Computed values

- Cs<sub>4</sub>Nb<sub>3</sub>Si<sub>4</sub>O<sub>17</sub> [C2/m, monoclinic]: r2SCAN meta-GGA magnetization M 0.04 Bohr magnetons per atom